DFT results

DFT-r2SCAN gives ScVH4 (I41/amd) a volume per atom of 7.7 Å^3/atom.
BEEF-vdW gives TbAl2 (Fd-3m) a volume per atom of 20.3 Å^3/atom.
DFT-r2SCAN gives Cd1 Hg1 Te2 (P4̄m2, No. 115) a volume per atom of 35.4 Å^3/atom.
DFT-r2SCAN predicts that NaTl3Se4 (P4/mcc) has a volume per atom of 27.9 Å^3/atom.